Computed values

According to DFT (r2SCAN), Ag3MnPd3O8 (C2/m) has a C11 of 162 GPa, a C12 of 62.9 GPa, a C13 of 72.8 GPa, a C22 of 216 GPa, a C23 of 70.9 GPa and a C33 of 221 GPa.
According to hybrid DFT (HSE06), Tl2SnO3 (Pnma) has a calculated band gap of 1.76 eV.